Calculated properties

According to DFT-r2SCAN, Ta2SiC (P6_3/mmc) has a net magnetic moment of 0.00 μB per formula unit. At the DFT-r2SCAN level, LiPtSb (P4_2/mmc) shows a net magnetic moment of 0.00 μB per formula unit. According to r²SCAN+rVV10, NiRhAs (P4/nmm) has a net magnetic moment of 0.00 μB per formula unit. At the r²SCAN+D4 level, Ta2AsS10 (P21212) shows a net magnetic moment of 0.00 μB per formula unit. At the DFT-r2SCAN level, HfIn (P4/mmm) shows a net magnetic moment of 0.00 μB per formula unit. At the optB86b-vdW level, PbSnS2 (Pmc21) shows a net magnetic moment of 0.00 μB per formula unit. According to DFT-PBEsol, FeTaO2S2 (P2/m) has a net magnetic moment of 0.00 μB per formula unit. At the DFT (LDA) level, CoNiP (Pnma) shows a net magnetic moment of 0.00 μB per formula unit. At the r²SCAN+rVV10 level, LiN3 (C2/m) shows a net magnetic moment of 0.00 μB per formula unit. At the r²SCAN+rVV10 level, Cd(IO3)2 (P2_1/c) shows a net magnetic moment of 0.00 μB per formula unit. At the DFT-r2SCAN level, TaCrGe (P-62m) shows a net magnetic moment of 2.30 μB per formula unit. According to rVV10, C10H12Cl2CuN4O2 (P-1) (remark: other calculations of this phase find no net moment) has a net magnetic moment of 1.00 μB per formula unit. At the r²SCANh level, Si3C3H4 (Imm2) shows a net magnetic moment of 0.00 μB per formula unit. According to DFT-r2SCAN, IrPbSn (F-43m) has a net magnetic moment of 0.00 μB per formula unit. According to DFT-r2SCAN, Ni2MnIn (Fm-3m) has a net magnetic moment of 4.8 μB per formula unit. According to r²SCAN+rVV10, Au2SbI (Pmmn) has a net magnetic moment of 0.00 μB per formula unit. According to r²SCAN+rVV10, VMn3Te8 (R-3m) has a net magnetic moment of 10.85 μB per formula unit. At the vdW-DF-cx level, Mn2NiIn3 (P4/mmm) (remark: another spin order may be lower) shows a net magnetic moment of 5.97 μB per formula unit. At the DFT-r2SCAN level, Sn5AsSe4 (I4/m) shows a net magnetic moment of 0.00 μB per formula unit. According to DFT-r2SCAN, SrFeH8 (Ccce) has a net magnetic moment of 0.00 μB per formula unit. At the DFT-r2SCAN level, BaOsO3 (Pm-3m) shows a net magnetic moment of 0.00 μB per formula unit. At the r²SCANh level, SrBi2O6 (P-31m) shows a net magnetic moment of 0.00 μB per formula unit. According to DFT-r2SCAN, Eu2Al3Sn3 (Pmmm) has a net magnetic moment of 0.00 μB per formula unit. According to DFT-r2SCAN, FePdSi (P4/nmm) has a net magnetic moment of 1.94 μB per formula unit.